Computed values

LaNi2Al (Pmmn, no. 59) / r2SCAN / nearest-neighbour bond length d(Ni–Al) 2.43 Å / nearest-neighbour bond length d(La–Ni) 2.82 Å
MnPtTeO6 (P-31c, no. 163) / r²SCAN+U / nearest-neighbour bond length d(Te–O) 1.95 Å / nearest-neighbour bond length d(Pt–O) 2.01 Å / nearest-neighbour bond length d(Mn–O) 2.21 Å
Ba2SrNpS6 (P21/c) / r²SCAN+rVV10 / nearest-neighbour bond length d(Np–S) 2.53 Å / nearest-neighbour bond length d(Sr–S) 2.87 Å / nearest-neighbour bond length d(Ba–S) 3.13 Å
BaZnIn3 (I-4m2) / r2SCAN / shortest In–In bond length 2.88 Å / nearest-neighbour bond length d(Zn–In) 2.88 Å / nearest-neighbour bond length d(Ba–In) 3.71 Å
Zr2PdGa2 (P4/mbm, no. 127) / r2SCAN / shortest Ga–Ga bond length 2.53 Å / nearest-neighbour bond length d(Pd–Ga) 2.55 Å / nearest-neighbour bond length d(Zr–Ga) 2.75 Å
Ba4GeSiS8 (Pmc2_1, no. 26) / r²SCAN+rVV10 / nearest-neighbour bond length d(Si–S) 2.11 Å / nearest-neighbour bond length d(Ge–S) 2.18 Å / nearest-neighbour bond length d(Ba–S) 3.10 Å
Cs2SrSnCl6 (Fm-3m) / r²SCAN+rVV10 / nearest-neighbour bond length d(Sn–Cl) 2.78 Å / nearest-neighbour bond length d(Sr–Cl) 2.81 Å / nearest-neighbour bond length d(Cs–Cl) 3.95 Å
HfZrTiNi3PdAs4 (Pm, no. 6) / r2SCAN / nearest-neighbour bond length d(Ni–As) 2.33 Å / nearest-neighbour bond length d(Pd–As) 2.48 Å / nearest-neighbour bond length d(Hf–As) 2.58 Å / nearest-neighbour bond length d(Ti–As) 2.66 Å / nearest-neighbour bond length d(Zr–As) 2.68 Å
Ca3Si3O8(OH)2 (P-1) / r2SCAN / nearest-neighbour bond length d(H–O) 0.98 Å / nearest-neighbour bond length d(Si–O) 1.59 Å / nearest-neighbour bond length d(Ca–O) 2.28 Å
Sc6Ru5Al7 (P6_3/mcm, no. 193) / r2SCAN / nearest-neighbour bond length d(Ru–Al) 2.54 Å / nearest-neighbour bond length d(Sc–Ru) 2.84 Å
SmCuSb2 (P4/nmm, no. 129) / r2SCAN / nearest-neighbour bond length d(Cu–Sb) 2.65 Å / shortest Sb–Sb bond length 3.03 Å / nearest-neighbour bond length d(Sm–Sb) 3.20 Å
HoMn2 (P63/mmc) / r2SCAN / shortest Mn–Mn bond length 2.73 Å / nearest-neighbour bond length d(Ho–Mn) 3.22 Å
HfTi3As2 (I4mm) / r2SCAN / shortest Ti–Ti bond length 2.62 Å / nearest-neighbour bond length d(Ti–As) 2.66 Å / nearest-neighbour bond length d(Hf–As) 2.69 Å
Sr2ErRuO6 (P21/c) / r2SCAN / nearest-neighbour bond length d(Ru–O) 1.95 Å / nearest-neighbour bond length d(Er–O) 2.19 Å / nearest-neighbour bond length d(Sr–O) 2.54 Å
C5H4N2O5Pb (P21/c) / r²SCAN+rVV10 / nearest-neighbour bond length d(O–H) 0.98 Å / nearest-neighbour bond length d(N–H) 1.03 Å / nearest-neighbour bond length d(C–H) 1.09 Å / nearest-neighbour bond length d(C–O) 1.25 Å / nearest-neighbour bond length d(C–N) 1.33 Å / shortest C–C bond length 1.39 Å
CuFeAlO4 (P4_122, no. 91) / r²SCAN+U / nearest-neighbour bond length d(Al–O) 1.90 Å / nearest-neighbour bond length d(Cu–O) 1.95 Å / nearest-neighbour bond length d(Fe–O) 2.01 Å
ScPd4Sb (C2/m, no. 12) / r2SCAN / nearest-neighbour bond length d(Pd–Sb) 2.78 Å / nearest-neighbour bond length d(Sc–Pd) 2.78 Å
Ti(SeO3)2 (R3, no. 146) / r²SCAN+rVV10 / nearest-neighbour bond length d(Se–O) 1.70 Å / nearest-neighbour bond length d(Ti–O) 1.95 Å
Y3Ir3Zn (Cmcm) / r2SCAN / nearest-neighbour bond length d(Ir–Zn) 2.58 Å / shortest Ir–Ir bond length 2.62 Å / nearest-neighbour bond length d(Y–Ir) 2.86 Å
Ca2MnO3 (I4/mmm, no. 139) / r²SCAN+U / nearest-neighbour bond length d(Mn–O) 2.24 Å / nearest-neighbour bond length d(Ca–O) 2.26 Å
C6H11AlCl2O (P-1, no. 2) / r²SCAN+rVV10 / nearest-neighbour bond length d(H–C) 1.09 Å / nearest-neighbour bond length d(C–O) 1.47 Å / nearest-neighbour bond length d(Al–O) 1.81 Å / nearest-neighbour bond length d(Al–Cl) 2.10 Å
Rb4SiSe4 (P4_2/nmc, no. 137) / r²SCAN+rVV10 / nearest-neighbour bond length d(Si–Se) 2.29 Å / nearest-neighbour bond length d(Rb–Se) 3.43 Å
LaYMn2Si4 (Pm, no. 6) / r2SCAN / nearest-neighbour bond length d(Mn–Si) 2.34 Å / shortest Si–Si bond length 2.42 Å / nearest-neighbour bond length d(Y–Si) 2.96 Å / nearest-neighbour bond length d(La–Si) 3.06 Å
Ba12PdAu5 (C2/m) / r²SCAN+rVV10 / nearest-neighbour bond length d(Ba–Pd) 3.16 Å / nearest-neighbour bond length d(Ba–Au) 3.24 Å